DFT results

Task: estimate the DFT (PBE) result for InHfTaO6 (space group P-1).
Answer: cell volume (Z = 2) 227.5 Å³